| Compound | Space group | System | Method | Remark | Result |
|---|---|---|---|---|---|
| Y2OTe2 | No. 187 | +1% [0001] uniaxial strain | AM05 | - | theoretical Eg^dir 0.655 eV |
| CaNdNi2 | No. 156 | - | DFT (r2SCAN) | - | density 5.05 g/cm3; decomposition energy (negative if stable) 4 meV atom⁻¹; density of states at the Fermi energy 0.50 per eV per atom |
| PbCO3 | No. 160 | - | DFT (r2SCAN) | - | net spin moment 0.00 μB/atom |
| Hf3Ir3PbBi2 | No. 44 | - | DFT (r2SCAN) | - | formation energy per atom -0.63 eV atom⁻¹ |
| zinc-blende ZnS | F-43m | +0.5% uniaxial strain along [111] | DFT (PBEsol) | - | total energy per atom referenced to zero strain 0.139 meV atom⁻¹; uniaxial stress (tension positive) 0.603 GPa |
| Sm2Zn6Ge3 | No. 189 | - | DFT (r2SCAN) | 4f moments left out | net spin moment 0.00 μB/atom |
| NaNCSe | No. 160 | - | r2SCAN+SOC | - | volume 21.5 Å^3/atom |
| LiMg8Ag7Sb8 | No. 119 | - | LAK | - | density 5.63 g/cm3 |